Q: What does r2SCAN give for Ce2Ru2Pb (space group Cmmm)?
A: The energy above hull is 22 meV/atom, the cohesive energy is 5.17 eV/atom, the states at Fermi level is 0.70 per eV per atom, the unenhanced Sommerfeld coefficient is 8.30 mJ/(mol K²), the density is 10.19 g/cm³ and the formation energy with spin-orbit coupling is -0.502 eV/atom.

Q: What does r2SCAN give for LiNbPt6 (space group P4/mmm)?
A: The energy above hull is 23 meV/atom, the cohesive energy is 5.89 eV/atom, the states at Fermi level is 0.66 per eV per atom, the unenhanced Sommerfeld coefficient is 12.48 mJ/(mol K²), the density is 17.64 g/cm³ and the formation energy with spin-orbit coupling is -0.607 eV/atom.

Q: What does r2SCAN+U give for Ce4NbO10 (space group R-3m)?
A: The energy above hull is 75 meV/atom, the states at Fermi level is 0.39 per eV per atom, the unenhanced Sommerfeld coefficient is 13.7 mJ/(mol K²) and the density is 6.98 g/cm³.

Task: estimate the r2SCAN result for La2Ni2GeP (space group P-6m2).
Answer: energy above hull 16 meV/atom, cohesive energy 5.08 eV/atom, states at Fermi level 0.50 per eV per atom, unenhanced Sommerfeld coefficient 7.08 mJ/(mol K²) and density 6.84 g/cm³

Q: What does r2SCAN give for Y5Sn3C (space group P63/mcm)?
A: The energy above hull is 17 meV/atom, the cohesive energy is 5.04 eV/atom, the states at Fermi level is 0.66 per eV per atom, the unenhanced Sommerfeld coefficient is 13.95 mJ/(mol K²), the density is 5.91 g/cm³ and the formation energy with spin-orbit coupling is -0.824 eV/atom.

Q: What does r2SCAN give for ZrWMn (space group Imma)?
A: The energy above hull is 72 meV/atom, the cohesive energy is 5.71 eV/atom, the states at Fermi level is 0.52 per eV per atom, the unenhanced Sommerfeld coefficient is 3.66 mJ/(mol K²), the density is 10.81 g/cm³ and the formation energy with spin-orbit coupling is -0.075 eV/atom.

Q: What does r2SCAN give for CoIn3 (space group Pnma)?
A: The energy above hull is 65 meV/atom, the cohesive energy is 2.93 eV/atom, the states at Fermi level is 0.42 per eV per atom, the unenhanced Sommerfeld coefficient is 3.92 mJ/(mol K²) and the density is 8.46 g/cm³.

Q: What does r2SCAN+rVV10 give for Ba5Zn3 (space group P4/mmm)?
A: The energy above hull is 11 meV/atom, the cohesive energy is 2.17 eV/atom, the states at Fermi level is 1.03 per eV per atom, the unenhanced Sommerfeld coefficient is 19.52 mJ/(mol K²) and the density is 4.58 g/cm³.

Q: What does r2SCAN give for Ti4VFe (space group C2/m)?
A: The energy above hull is 77 meV/atom, the cohesive energy is 4.68 eV/atom, the states at Fermi level is 0.81 per eV per atom, the unenhanced Sommerfeld coefficient is 11.52 mJ/(mol K²) and the density is 5.41 g/cm³.

Task: estimate the r2SCAN+rVV10 result for MnGeTe4 (space group P2/m).
Answer: energy above hull 66 meV/atom, cohesive energy 3.09 eV/atom, states at Fermi level 0.51 per eV per atom, unenhanced Sommerfeld coefficient 7.14 mJ/(mol K²), density 6.44 g/cm³ and formation energy with spin-orbit coupling -0.169 eV/atom

Task: estimate the r2SCAN result for ScIrPtIn (space group I-4m2).
Answer: energy above hull 15 meV/atom, cohesive energy 5.69 eV/atom, states at Fermi level 0.24 per eV per atom, unenhanced Sommerfeld coefficient 2.24 mJ/(mol K²), density 13.46 g/cm³ and formation energy with spin-orbit coupling -0.853 eV/atom

Q: What does r2SCAN give for MgAu2 (space group Cmcm)?
A: The energy above hull is 4 meV/atom, the cohesive energy is 3.33 eV/atom, the states at Fermi level is 0.25 per eV per atom, the unenhanced Sommerfeld coefficient is 1.77 mJ/(mol K²), the density is 13.31 g/cm³ and the formation energy with spin-orbit coupling is -0.483 eV/atom.

Q: What does r2SCAN give for Sr2PdZn4Si3 (space group P-4m2)?
A: The energy above hull is 70 meV/atom, the cohesive energy is 3.16 eV/atom, the states at Fermi level is 0.34 per eV per atom, the unenhanced Sommerfeld coefficient is 8.1 mJ/(mol K²) and the density is 5.47 g/cm³.

Q: What does r2SCAN give for V4WMn3 (space group P4/mmm)?
A: The energy above hull is 23 meV/atom, the cohesive energy is 4.71 eV/atom, the states at Fermi level is 0.42 per eV per atom, the unenhanced Sommerfeld coefficient is 8.00 mJ/(mol K²), the density is 8.45 g/cm³ and the formation energy with spin-orbit coupling is -0.163 eV/atom.

Q: What does r2SCAN+rVV10 give for Y2SnTe (space group I41/amd)?
A: The energy above hull is 0.0 meV/atom, the cohesive energy is 4.96 eV/atom, the states at Fermi level is 0.15 per eV per atom, the unenhanced Sommerfeld coefficient is 1.40 mJ/(mol K²), the density is 5.94 g/cm³ and the formation energy with spin-orbit coupling is -1.298 eV/atom.

Q: What does r2SCAN give for Zr3MnSi2 (space group Pnma)?
A: The energy above hull is 123 meV/atom, the cohesive energy is 5.61 eV/atom, the states at Fermi level is 0.56 per eV per atom, the unenhanced Sommerfeld coefficient is 7.92 mJ/(mol K²) and the density is 5.92 g/cm³.

Task: estimate the r2SCAN result for Ag3SeF8 (space group C222).
Answer: energy above hull 112 meV/atom, cohesive energy 2.88 eV/atom, states at Fermi level 0.50 per eV per atom, unenhanced Sommerfeld coefficient 14.0 mJ/(mol K²) and density 4.37 g/cm³

Q: What does r2SCAN give for CaLaY2 (space group R3m)?
A: The energy above hull is 57 meV/atom, the cohesive energy is 3.51 eV/atom, the states at Fermi level is 1.02 per eV per atom, the unenhanced Sommerfeld coefficient is 9.56 mJ/(mol K²) and the density is 4.02 g/cm³.

Q: What does r2SCAN+rVV10 give for Sn5Sb4Te (space group Immm)?
A: The energy above hull is 18 meV/atom, the cohesive energy is 3.15 eV/atom, the states at Fermi level is 0.38 per eV per atom, the unenhanced Sommerfeld coefficient is 9.1 mJ/(mol K²), the density is 6.94 g/cm³ and the formation energy with spin-orbit coupling is -0.046 eV/atom.

Q: What does r2SCAN give for Sr2AgGa4Al3 (space group P-4m2)?
A: The energy above hull is 31 meV/atom, the cohesive energy is 3.25 eV/atom, the states at Fermi level is 0.29 per eV per atom, the unenhanced Sommerfeld coefficient is 6.8 mJ/(mol K²) and the density is 5.00 g/cm³.

Q: What does r2SCAN give for Pd4InSe8 (space group F-43m)?
A: The energy above hull is 85 meV/atom, the cohesive energy is 3.33 eV/atom, the states at Fermi level is 0.69 per eV per atom, the unenhanced Sommerfeld coefficient is 20.9 mJ/(mol K²) and the density is 6.32 g/cm³.

Task: estimate the r2SCAN+rVV10 result for SrZnSb2 (space group I4/mmm).
Answer: energy above hull 5 meV/atom, cohesive energy 2.99 eV/atom, states at Fermi level 0.13 per eV per atom, unenhanced Sommerfeld coefficient 1.20 mJ/(mol K²), density 6.00 g/cm³ and formation energy with spin-orbit coupling -0.686 eV/atom

Q: What does r2SCAN give for HfFeSi2 (space group Immm)?
A: The energy above hull is 2 meV/atom, the cohesive energy is 5.67 eV/atom, the states at Fermi level is 0.41 per eV per atom, the unenhanced Sommerfeld coefficient is 3.88 mJ/(mol K²), the density is 8.64 g/cm³ and the formation energy with spin-orbit coupling is -0.578 eV/atom.

Task: estimate the r2SCAN result for Ag2Au2Ge (space group C2/m).
Answer: energy above hull 128 meV/atom, cohesive energy 3.23 eV/atom, states at Fermi level 0.26 per eV per atom, unenhanced Sommerfeld coefficient 3.10 mJ/(mol K²), density 12.79 g/cm³ and formation energy with spin-orbit coupling 0.065 eV/atom